At the DFT-r2SCAN level, SrLaCuN2 (P4/nmm) shows a magnetic moment per formula unit of 0.00 μB. According to DFT-r2SCAN, SrFeSn3 (Fmm2) (remark: another spin order may be lower) has a net magnetic moment of 1.71 μB/formula unit. According to BLYP+SOC, NaIrF6 (R-3) (remark: other calculations of this phase find no net moment) has a total spin moment of 1.25 μB/formula unit. According to r2SCANh, Ag2AuP6Sn5 (I-42m) has a total magnetic moment of 0.00 μB/formula unit. According to r2SCANh, Al2O4Sn (Ama2) has a total magnetic moment of 0.00 μB/formula unit. According to DFT-r2SCAN, Al4Ni3Si3 (Im-3m) has a net magnetic moment of 0.00 μB/formula unit. According to r2SCAN+U, CaO13P3V3 (P2_1) has a total spin moment of 6.0 μB/formula unit. At the r2SCAN+rVV10 level, AlNZr2 (P6_3/mmc) shows a magnetic moment of 0.00 μB/formula unit.